Computed values

CsNb2PS10 (Pc)
functional: r2SCAN+rVV10
mean atoms-in-molecules (AIM) charge on Cs: 0.85 e
mean atoms-in-molecules (AIM) charge on Nb: 1.72 e
mean atoms-in-molecules (AIM) charge on P: 1.70 e
mean atoms-in-molecules (AIM) charge on S: -0.60 e

SrZnAsBr (R-3m)
functional: r2SCAN+rVV10
mean atoms-in-molecules (AIM) charge on Sr: 1.49 e
mean atoms-in-molecules (AIM) charge on Zn: 0.56 e
mean atoms-in-molecules (AIM) charge on As: -1.27 e
mean atoms-in-molecules (AIM) charge on Br: -0.78 e

Zn2TiO4 (Fd-3m)
functional: r2SCAN meta-GGA
mean atoms-in-molecules (AIM) charge on Zn: 1.39 e
mean atoms-in-molecules (AIM) charge on Ti: 2.24 e
mean atoms-in-molecules (AIM) charge on O: -1.25 e

VMn4Co10Ge5 (R-3m)
functional: r2SCAN meta-GGA
mean atoms-in-molecules (AIM) charge on V: 1.06 e
mean atoms-in-molecules (AIM) charge on Mn: 0.60 e
mean atoms-in-molecules (AIM) charge on Co: -0.29 e
mean atoms-in-molecules (AIM) charge on Ge: -0.12 e

Ni2N (P4/mmm)
functional: r2SCAN meta-GGA
mean atoms-in-molecules (AIM) charge on Ni: 0.60 e
mean atoms-in-molecules (AIM) charge on N: -1.21 e

CsCl-type YTl
functional: r2SCAN meta-GGA
mean atoms-in-molecules (AIM) charge on Y: 1.47 e
mean atoms-in-molecules (AIM) charge on Tl: -1.47 e

Mg2Zr2Ag (I4/mmm)
functional: r2SCAN meta-GGA
mean atoms-in-molecules (AIM) charge on Mg: 1.18 e
mean atoms-in-molecules (AIM) charge on Zr: -0.24 e
mean atoms-in-molecules (AIM) charge on Ag: -1.75 e

IrCl6F2 (P21/c)
functional: r2SCAN+rVV10
mean atoms-in-molecules (AIM) charge on Ir: 1.61 e
mean atoms-in-molecules (AIM) charge on Cl: -0.08 e
mean atoms-in-molecules (AIM) charge on F: -0.58 e

γ-TiAl (P4/mmm)
functional: r2SCAN meta-GGA
mean atoms-in-molecules (AIM) charge on Ti: 0.77 e
mean atoms-in-molecules (AIM) charge on Al: -0.77 e

Ti8C2N (C2/m)
functional: r2SCAN meta-GGA
mean atoms-in-molecules (AIM) charge on Ti: 0.82 e
mean atoms-in-molecules (AIM) charge on C: -2.23 e
mean atoms-in-molecules (AIM) charge on N: -2.07 e

Y2ScAl (Imm2)
functional: r2SCAN meta-GGA
mean atoms-in-molecules (AIM) charge on Al: -2.19 e

ZrVAs (Pnma)
functional: r2SCAN meta-GGA
mean atoms-in-molecules (AIM) charge on Zr: 1.30 e
mean atoms-in-molecules (AIM) charge on V: 0.50 e
mean atoms-in-molecules (AIM) charge on As: -1.80 e

ZnIn (Pm-3m)
functional: r2SCAN meta-GGA
mean atoms-in-molecules (AIM) charge on Zn: -0.09 e
mean atoms-in-molecules (AIM) charge on In: 0.09 e

HfNi6Al6 (Immm)
functional: r2SCAN meta-GGA
mean atoms-in-molecules (AIM) charge on Hf: 1.44 e
mean atoms-in-molecules (AIM) charge on Ni: -1.60 e
mean atoms-in-molecules (AIM) charge on Al: 1.36 e

Ra2FePuO6 (Fm-3m)
functional: r2SCAN+U
mean atoms-in-molecules (AIM) charge on Ra: 1.62 e
mean atoms-in-molecules (AIM) charge on Fe: 1.93 e
mean atoms-in-molecules (AIM) charge on Pu: 2.50 e
mean atoms-in-molecules (AIM) charge on O: -1.28 e

Zr4AgIn3 (I4/mmm)
functional: r2SCAN meta-GGA
mean atoms-in-molecules (AIM) charge on Zr: 0.94 e
mean atoms-in-molecules (AIM) charge on Ag: -1.12 e
mean atoms-in-molecules (AIM) charge on In: -0.88 e

Ba2Cu3ScO6 (P4/mmm)
functional: r2SCAN+U
mean atoms-in-molecules (AIM) charge on Ba: 1.53 e
mean atoms-in-molecules (AIM) charge on Cu: 0.87 e
mean atoms-in-molecules (AIM) charge on Sc: 2.12 e
mean atoms-in-molecules (AIM) charge on O: -1.30 e

MnRh4In3 (P4/mmm)
functional: r2SCAN meta-GGA
mean atoms-in-molecules (AIM) charge on Mn: 0.86 e
mean atoms-in-molecules (AIM) charge on Rh: -0.72 e
mean atoms-in-molecules (AIM) charge on In: 0.67 e

AuIn5S8 (F-43m)
functional: r2SCAN meta-GGA
mean atoms-in-molecules (AIM) charge on Au: 0.23 e
mean atoms-in-molecules (AIM) charge on In: 1.43 e
mean atoms-in-molecules (AIM) charge on S: -0.92 e

Co4Ga (P-1)
functional: r2SCAN meta-GGA
mean atoms-in-molecules (AIM) charge on Co: -0.05 e
mean atoms-in-molecules (AIM) charge on Ga: 0.19 e

TiV3Mo3 (P-1)
functional: r2SCAN meta-GGA
mean atoms-in-molecules (AIM) charge on Ti: 1.08 e
mean atoms-in-molecules (AIM) charge on V: 0.36 e
mean atoms-in-molecules (AIM) charge on Mo: -0.72 e

HfTi2GaC (P4/mmm)
functional: r2SCAN meta-GGA
mean atoms-in-molecules (AIM) charge on Hf: 1.41 e
mean atoms-in-molecules (AIM) charge on Ti: 1.27 e
mean atoms-in-molecules (AIM) charge on Ga: -1.58 e
mean atoms-in-molecules (AIM) charge on C: -2.37 e

CsRb4CuP2 (P63/mmc)
functional: r2SCAN+rVV10
mean atoms-in-molecules (AIM) charge on Cs: 0.65 e
mean atoms-in-molecules (AIM) charge on Rb: 0.70 e
mean atoms-in-molecules (AIM) charge on Cu: -0.18 e
mean atoms-in-molecules (AIM) charge on P: -1.63 e

Na2MgO2 (P21/c)
functional: r2SCAN meta-GGA
mean atoms-in-molecules (AIM) charge on Na: 0.84 e
mean atoms-in-molecules (AIM) charge on Mg: 1.71 e
mean atoms-in-molecules (AIM) charge on O: -1.69 e

C11H21NO7 (P21)
functional: r2SCAN+rVV10
mean atoms-in-molecules (AIM) charge on C: 0.49 e
mean atoms-in-molecules (AIM) charge on H: 0.21 e
mean atoms-in-molecules (AIM) charge on O: -1.21 e
mean atoms-in-molecules (AIM) charge on N: -1.33 e

Tc2P3 (C2/m)
functional: r2SCAN meta-GGA
mean atoms-in-molecules (AIM) charge on Tc: 0.43 e
mean atoms-in-molecules (AIM) charge on P: -0.29 e

Tl4Ce3NpS8 (R-3m)
functional: r2SCAN+rVV10
mean atoms-in-molecules (AIM) charge on Tl: 0.59 e
mean atoms-in-molecules (AIM) charge on Ce: 1.86 e
mean atoms-in-molecules (AIM) charge on Np: 1.89 e
mean atoms-in-molecules (AIM) charge on S: -1.23 e

Y10Au3As8O10 (I4)
functional: r2SCAN meta-GGA
mean atoms-in-molecules (AIM) charge on Y: 2.13 e
mean atoms-in-molecules (AIM) charge on Au: -0.58 e
mean atoms-in-molecules (AIM) charge on As: -0.64 e
mean atoms-in-molecules (AIM) charge on O: -1.45 e

Ca3Si8P14 (P21/c)
functional: r2SCAN meta-GGA
mean atoms-in-molecules (AIM) charge on Ca: 1.50 e
mean atoms-in-molecules (AIM) charge on Si: 1.82 e
mean atoms-in-molecules (AIM) charge on P: -1.36 e

double perovskite LiSr2ReO6 (Fm-3m)
functional: r2SCAN meta-GGA
mean atoms-in-molecules (AIM) charge on Li: 0.91 e
mean atoms-in-molecules (AIM) charge on Sr: 1.66 e
mean atoms-in-molecules (AIM) charge on Re: 3.09 e
mean atoms-in-molecules (AIM) charge on O: -1.22 e

Ca2Au3Bi (P6/mmm)
functional: r2SCAN meta-GGA
mean atoms-in-molecules (AIM) charge on Ca: 1.44 e
mean atoms-in-molecules (AIM) charge on Au: -0.80 e
mean atoms-in-molecules (AIM) charge on Bi: -0.50 e

ScMn2Pd8 (C2/m)
functional: r2SCAN meta-GGA
mean atoms-in-molecules (AIM) charge on Sc: 1.67 e
mean atoms-in-molecules (AIM) charge on Mn: 0.89 e
mean atoms-in-molecules (AIM) charge on Pd: -0.43 e